crystal & lab value & method & theoretical density [g/cm³] & E$_{hull}$ (compound itself excluded from the hull) [meV atom⁻¹] & cohesion energy [eV per atom] \\
\hline
A-gadolinium oxide & Gd2O3 (phase not stated): density 7.41 g/cm³ (theoretical density) & r2SCAN+rVV10 & 8.58 & 13 & 7.19 \\